[OFR2] tetragonal MgHf2TiN4 (P4/mmm): magnetic moment = 0.00 μB/formula unit